Crystal, Symmetry, Case, Functional, Result
L-SbOF, Pnma, holes, HSE06 with spin–orbit coupling, highest power factor over relaxation time (300 K) 6.4 ×10¹⁰ W/(m K² s); highest power factor over relaxation time (600 K) 16 ×10¹⁰ W/(m K² s); highest power factor over relaxation time (900 K) 26 ×10¹⁰ W/(m K² s)
ordered MoSe1.5S0.5, "P-6m2, hexagonal", calculated at 600 K, r2SCAN+rVV10, lattice thermal conductivity (a) 30 W/(m K); lattice thermal conductivity (b) 30 W/(m K); lattice thermal conductivity (c) 0.79 W/(m K)
LiGeNbO5, "Pnma, orthorhombic", p-type transport, HSE06 with spin–orbit coupling, Seebeck coefficient at 600 K (doping 1e+18 per cm³) 754 μV/K; Seebeck coefficient at 600 K (doping 1e+19 per cm³) 556 μV/K; Seebeck coefficient at 600 K (doping 1e+20 per cm³) 358 μV/K; Seebeck coefficient at 600 K (doping 1e+21 per cm³) 163 μV/K
Ba2Sn6Bi, "P-3m1, trigonal", -, DFT (r2SCAN), permittivity at 633 nm (ε1) -8.1; permittivity at 633 nm (ε2) 21